DFT results

According to r²SCAN+SOC, holes in wurtz-stannite AgCd2GaSe4 [Pmn21] (remark: The undoped crystal's own electrons and holes change the coefficient by 10 μV/K or more up to 10¹⁸ per cm³ at 900 K, and the second set's often at heavier doping and lower temperature too. Those values hang on the gap, and on giving electrons and holes the same relaxation time. r2SCAN usually makes a gap too narrow. HSE06 gives these bands a gap of 1.46 eV) has a thermopower S with 1e+18 carriers/cm³ at 900 K of 612 μV/K, a thermopower S with 1e+19 carriers/cm³ at 900 K of 475 μV/K, a thermopower S with 1e+20 carriers/cm³ at 900 K of 284 μV/K and a thermopower S with 1e+21 carriers/cm³ at 900 K of 124 μV/K. At the r²SCAN+SOC level, electrons in In6Se7 [P21/m] (remark: The undoped crystal's own electrons and holes change the coefficient by 10 μV/K or more up to 10¹⁸ per cm³ at 300 K, up to 10¹⁹ at 600 K and up to 10²⁰ at 900 K, and the second set's often at heavier doping and lower temperature too. Those values hang on the gap, and on giving electrons and holes the same relaxation time. r2SCAN usually makes a gap too narrow. HSE06 gives these bands a gap of 0.30 eV) shows a thermopower S with 1e+18 carriers/cm³ at 900 K of -70 μV/K, a thermopower S with 1e+19 carriers/cm³ at 900 K of -102 μV/K, a thermopower S with 1e+20 carriers/cm³ at 900 K of -176 μV/K and a thermopower S with 1e+21 carriers/cm³ at 900 K of -66 μV/K. According to HSE06+SOC, negative charge carriers (e⁻) in C2H6BiN9OS [P-1, triclinic] has a thermopower S with 1e+18 carriers/cm³ at 900 K of -737 μV/K, a thermopower S with 1e+19 carriers/cm³ at 900 K of -538 μV/K, a thermopower S with 1e+20 carriers/cm³ at 900 K of -339 μV/K and a thermopower S with 1e+21 carriers/cm³ at 900 K of -132 μV/K. According to r²SCAN+SOC, p-type conduction in Ba2SrB6O12 [R-3c, rhombohedral] has a thermopower S with 1e+18 carriers/cm³ at 900 K of 776 μV/K, a thermopower S with 1e+19 carriers/cm³ at 900 K of 578 μV/K, a thermopower S with 1e+20 carriers/cm³ at 900 K of 379 μV/K and a thermopower S with 1e+21 carriers/cm³ at 900 K of 176 μV/K. At the r²SCAN+SOC level, electrons in CaAgP3O9 [P-1] shows a thermopower S with 1e+18 carriers/cm³ at 900 K of -575 μV/K, a thermopower S with 1e+19 carriers/cm³ at 900 K of -378 μV/K, a thermopower S with 1e+20 carriers/cm³ at 900 K of -190 μV/K and a thermopower S with 1e+21 carriers/cm³ at 900 K of -48 μV/K. At the r²SCAN+SOC level, negative charge carriers (e⁻) in ZnGaON [Pca2_1, orthorhombic] shows a thermopower S with 1e+18 carriers/cm³ at 900 K of -429 μV/K, a thermopower S with 1e+19 carriers/cm³ at 900 K of -238 μV/K and a thermopower S with 1e+20 carriers/cm³ at 900 K of -88 μV/K. According to HSE06+SOC, negative charge carriers (e⁻) in KPt2S3 [R-3m, rhombohedral] has a thermopower S with 1e+18 carriers/cm³ at 900 K of -665 μV/K, a thermopower S with 1e+19 carriers/cm³ at 900 K of -467 μV/K, a thermopower S with 1e+20 carriers/cm³ at 900 K of -272 μV/K and a thermopower S with 1e+21 carriers/cm³ at 900 K of -99 μV/K. At the r²SCAN+SOC level, p-type conduction in KNOF2 [Pnma, orthorhombic] (remark: The holes are so heavy that they may hop rather than move in bands, which the calculation assumes) shows a thermopower S with 1e+18 carriers/cm³ at 900 K of 907 μV/K, a thermopower S with 1e+19 carriers/cm³ at 900 K of 709 μV/K, a thermopower S with 1e+20 carriers/cm³ at 900 K of 510 μV/K and a thermopower S with 1e+21 carriers/cm³ at 900 K of 310 μV/K. At the r²SCAN+SOC level, p-type conduction in NaB3H8 (sodium octahydrotriborate) [Pmn2_1, orthorhombic] shows a thermopower S with 1e+18 carriers/cm³ at 900 K of 810 μV/K, a thermopower S with 1e+19 carriers/cm³ at 900 K of 612 μV/K, a thermopower S with 1e+20 carriers/cm³ at 900 K of 414 μV/K and a thermopower S with 1e+21 carriers/cm³ at 900 K of 218 μV/K. According to r²SCAN+SOC, holes in Hf2TiNi2Pd2As4 [Pm] (remark: The undoped crystal's own electrons and holes change the coefficient by 10 μV/K or more up to 10²⁰ per cm³ at 300 K, up to 10²¹ at 600 K and up to 10²¹ at 900 K, and the second set's often at heavier doping and lower temperature too. Those values, of which some even have their sign reversed, hang on the overlap, and on giving electrons and holes the same relaxation time. r2SCAN can close a real gap. HSE06 gives these bands no gap) has a thermopower S with 1e+18 carriers/cm³ at 900 K of -3 μV/K, a thermopower S with 1e+19 carriers/cm³ at 900 K of -3 μV/K, a thermopower S with 1e+20 carriers/cm³ at 900 K of 3 μV/K and a thermopower S with 1e+21 carriers/cm³ at 900 K of 36 μV/K. According to r²SCAN+SOC, p-type conduction in ordered BeSiAs1.5P0.5 [C2, monoclinic] has a thermopower S with 1e+18 carriers/cm³ at 900 K of 650 μV/K, a thermopower S with 1e+19 carriers/cm³ at 900 K of 456 μV/K, a thermopower S with 1e+20 carriers/cm³ at 900 K of 267 μV/K and a thermopower S with 1e+21 carriers/cm³ at 900 K of 113 μV/K. According to HSE06+SOC, electrons in rock-salt YP [Fm-3m] has a thermopower S with 1e+18 carriers/cm³ at 900 K of -21 μV/K, a thermopower S with 1e+19 carriers/cm³ at 900 K of -22 μV/K, a thermopower S with 1e+20 carriers/cm³ at 900 K of -33 μV/K and a thermopower S with 1e+21 carriers/cm³ at 900 K of -50 μV/K. At the HSE06+SOC level, negative charge carriers (e⁻) in BaAl4Sb2O12 [I4/m, tetragonal] shows a thermopower S with 1e+18 carriers/cm³ at 900 K of -533 μV/K, a thermopower S with 1e+19 carriers/cm³ at 900 K of -336 μV/K and a thermopower S with 1e+20 carriers/cm³ at 900 K of -155 μV/K. At the HSE06+SOC level, p-type conduction in Ca4BiSbO [I4mm, tetragonal] shows a thermopower S with 1e+18 carriers/cm³ at 900 K of 552 μV/K, a thermopower S with 1e+19 carriers/cm³ at 900 K of 358 μV/K, a thermopower S with 1e+20 carriers/cm³ at 900 K of 181 μV/K and a thermopower S with 1e+21 carriers/cm³ at 900 K of 56 μV/K. At the HSE06+SOC level, negative charge carriers (e⁻) in Ba3In2O5Se [P4/mmm, tetragonal] shows a thermopower S with 1e+18 carriers/cm³ at 900 K of -452 μV/K, a thermopower S with 1e+19 carriers/cm³ at 900 K of -258 μV/K and a thermopower S with 1e+20 carriers/cm³ at 900 K of -98 μV/K. According to r²SCAN+SOC, electrons in rock-salt ScSb [Fm-3m] (remark: The undoped crystal's own electrons and holes change the coefficient by 10 μV/K or more up to 10²¹ per cm³ at 300 K, up to 10²¹ at 600 K and up to 10²¹ at 900 K, and the second set's often at heavier doping and lower temperature too. Those values hang on the overlap, and on giving electrons and holes the same relaxation time. r2SCAN can close a real gap. HSE06 gives these bands no gap) has a thermopower S with 1e+18 carriers/cm³ at 900 K of -14 μV/K, a thermopower S with 1e+19 carriers/cm³ at 900 K of -14 μV/K, a thermopower S with 1e+20 carriers/cm³ at 900 K of -14 μV/K and a thermopower S with 1e+21 carriers/cm³ at 900 K of -20 μV/K. At the r²SCAN+SOC level, negative charge carriers (e⁻) in Zn5In2S8 [I-4m2, tetragonal] shows a thermopower S with 1e+18 carriers/cm³ at 900 K of -438 μV/K, a thermopower S with 1e+19 carriers/cm³ at 900 K of -246 μV/K and a thermopower S with 1e+20 carriers/cm³ at 900 K of -97 μV/K. At the HSE06+SOC level, negative charge carriers (e⁻) in Sr4Al6CrO16 [I-4m2, tetragonal] (remark: The electrons are so heavy that they may hop rather than move in bands, which the calculation assumes) shows a thermopower S with 1e+18 carriers/cm³ at 900 K of -741 μV/K, a thermopower S with 1e+19 carriers/cm³ at 900 K of -542 μV/K, a thermopower S with 1e+20 carriers/cm³ at 900 K of -343 μV/K and a thermopower S with 1e+21 carriers/cm³ at 900 K of -135 μV/K. At the r²SCAN+SOC level, p-type conduction in Sn2GeF6 [P-1, triclinic] shows a thermopower S with 1e+18 carriers/cm³ at 900 K of 744 μV/K, a thermopower S with 1e+19 carriers/cm³ at 900 K of 545 μV/K, a thermopower S with 1e+20 carriers/cm³ at 900 K of 347 μV/K and a thermopower S with 1e+21 carriers/cm³ at 900 K of 148 μV/K. At the r²SCAN+SOC level, holes in CdBr2 [P63mc] shows a thermopower S with 1e+18 carriers/cm³ at 900 K of 836 μV/K, a thermopower S with 1e+19 carriers/cm³ at 900 K of 638 μV/K, a thermopower S with 1e+20 carriers/cm³ at 900 K of 440 μV/K and a thermopower S with 1e+21 carriers/cm³ at 900 K of 246 μV/K. At the HSE06+SOC level, p-type conduction in CsYbBr3 [Pm-3m, cubic] (remark: The holes are so heavy that they may hop rather than move in bands, which the calculation assumes) shows a thermopower S with 1e+18 carriers/cm³ at 900 K of 898 μV/K, a thermopower S with 1e+19 carriers/cm³ at 900 K of 699 μV/K, a thermopower S with 1e+20 carriers/cm³ at 900 K of 501 μV/K and a thermopower S with 1e+21 carriers/cm³ at 900 K of 301 μV/K. At the r²SCAN+SOC level, holes in Ba3Se2S [Immm] shows a thermopower S with 1e+18 carriers/cm³ at 900 K of 757 μV/K, a thermopower S with 1e+19 carriers/cm³ at 900 K of 559 μV/K, a thermopower S with 1e+20 carriers/cm³ at 900 K of 363 μV/K and a thermopower S with 1e+21 carriers/cm³ at 900 K of 180 μV/K. At the HSE06+SOC level, p-type conduction in cubic cadmium fluoride shows a thermopower S with 1e+18 carriers/cm³ at 900 K of 908 μV/K, a thermopower S with 1e+19 carriers/cm³ at 900 K of 710 μV/K, a thermopower S with 1e+20 carriers/cm³ at 900 K of 512 μV/K and a thermopower S with 1e+21 carriers/cm³ at 900 K of 314 μV/K. At the r²SCAN+SOC level, holes in BaNbO2N [P4mm] shows a thermopower S with 1e+18 carriers/cm³ at 900 K of 853 μV/K, a thermopower S with 1e+19 carriers/cm³ at 900 K of 655 μV/K, a thermopower S with 1e+20 carriers/cm³ at 900 K of 457 μV/K and a thermopower S with 1e+21 carriers/cm³ at 900 K of 260 μV/K.